Simulation summary

| Formula | Space group | Method | Remark | Result |
|---|---|---|---|---|
| TbCoGe2 | Cmcm | DFT (PBE) | - | unit-cell volume (16 atoms) 287.0 Å³ |
| L12 AuCu3 | Pm-3m, No. 221 | DFT-LDA | - | unit-cell volume 49.76 Å³; number of formula units Z 1 |
| NbHf2B4 | Immm, No. 71 | r2SCAN meta-GGA | - | unit cell volume 156.9 Å³; number of atoms in the cell 14 |
| Al4LaSi3 | R-3m, No. 166 | r2SCAN meta-GGA | - | unit-cell volume (hexagonal axes) 490.3 Å³; number of atoms in the cell 24 |
| HfMo3 | Immm | DFT (PBEsol) | - | cell volume V 131.0 Å³; number of formula units Z 2; volume per atom 16.37 Å³ |
| RuKN | P4/nmm, No. 129 | r²SCAN+rVV10 | - | volume of the unit cell (6 atoms) 129.5 Å³ |
| AlCuNiTi | P4mm, No. 99 | EAM (force field) | doubtful: it relaxed to a cell whose proportions differ from the given one's by over 8% | volume of the unit cell 57.49 Å³; number of formula units Z 1 |
| InAlSb2 | R3m | PET-OMAD-S (machine-learned potential) | - | unit-cell volume (hexagonal axes) 381.0 Å³; number of formula units Z 3 |
| CdZnTe2 | Cm, No. 8 | r2SCAN meta-GGA | - | conventional cell volume (16 atoms) 507.9 Å³ |
| W | Ibam, No. 72 | r2SCAN meta-GGA | - | unit cell volume 195.5 Å³; number of atoms in the cell 12 |
| C13Bi24 | P-3, No. 147 | r²SCAN+rVV10 | - | unit cell volume 2019 Å³; number of atoms in the cell 74 |
| ZnPtTi6N2 | Fm-3m, No. 225 | r2SCAN meta-GGA | - | unit cell volume 544.8 Å³; number of formula units Z 4 |
| Ti2CuTe4 | Fd-3m, No. 227 | r²SCAN+rVV10 | - | unit cell volume (Z = 8) 1445 Å³; volume per atom 25.81 Å³ |
| Cd2Zn2CaBa | P-3m1, No. 164 | HSE06 hybrid DFT | - | unit-cell volume 169.3 Å³; number of formula units Z 1 |
| In4GaP3Bi2 | Imm2 | DFT (PBEsol) | - | unit-cell volume (Z = 2) 575.4 Å³ |
| Y2Zn2In | P4/mbm | r2SCAN meta-GGA | - | volume of the conventional unit cell 226.8 Å³; number of atoms in the cell 10 |
| TiZrMgO5 | C2/m, No. 12 | rMS-RPBEl | - | unit cell volume (32 atoms) 408.1 Å³ |
| W2ThLaB8 | Amm2, No. 38 | DFT (PBEsol) | - | unit cell volume 269.2 Å³; number of formula units Z 2 |
| Al3Rh4Li | Im-3m, No. 229 | r2SCAN meta-GGA | - | conventional cell volume (16 atoms) 206.4 Å³ |
| CsBrF | I4/mmm, No. 139 | r2SCAN meta-GGA | - | cell volume V (Z = 4) 370.4 Å³ |
| AgMgCl3 | P-31m, No. 162 | DFT (PBEsol) | - | cell volume 223.7 Å³; number of atoms in the cell 10; volume per atom 22.37 Å³ |
| FeMn | P4/mmm, No. 123 | MEAM (force field) | - | conventional cell volume (Z = 1) 24.16 Å³; volume per atom 12.08 Å³ |
| ZnMoTiHf | F-43m, No. 216 | DFT (PBEsol) | - | cell volume V (16 atoms) 262.7 Å³; volume per atom 16.42 Å³ |
| GaV3 | P63/mmc, No. 194 | DFT (PBEsol) | - | cell volume V 107.7 Å³; number of atoms in the cell 8 |
| PdSi2 | I4/mcm, No. 140 | WC | - | volume of the unit cell 179.1 Å³; number of atoms in the cell 12 |
| Sr2Pd3O4Cl2 | I4/mmm | r2SCAN meta-GGA | - | unit cell volume (Z = 2) 417.3 Å³ |
| SnFeCaSrO6 | F-43m, No. 216 | r2SCAN meta-GGA | - | unit cell volume 486.1 Å³; number of formula units Z 4 |
| Fe5Pt4Pd | P2/m | r2SCAN meta-GGA | - | unit cell volume (10 atoms) 138.7 Å³ |
| Pb2SeS | P4/mmm, No. 123 | DFT (PBE) | - | volume of the conventional unit cell (4 atoms) 114.7 Å³ |
| HfZrN2 | P4/mmm, No. 123 | r2SCAN meta-GGA | - | cell volume V 47.09 Å³; number of formula units Z 1 |
| TiMoAl2 | P3m1 | PET-MAD-S 1.6 (machine-learned potential) | - | conventional cell volume 191.8 Å³; number of atoms in the cell 12 |
| RuCsTeO6 | Imma, No. 74 | r²SCAN+rVV10 | - | unit-cell volume 521.3 Å³; number of atoms in the cell 36 |